DFT results

| Formula | Space group | Functional | Energy above hull [meV/atom] | Cohesive energy [eV/atom] | States at Fermi level [per eV per atom] | Unenhanced Sommerfeld coefficient [mJ/(mol K²)] | Density [g/cm³] | Formation energy with spin-orbit coupling [eV/atom] |
|---|---|---|---|---|---|---|---|---|
| Cs2Cu3HgF12 | C2/m, #12 | r²SCAN | 0.0 | 3.42 | 0.22 | 9.4 | 5.23 | -2.083 |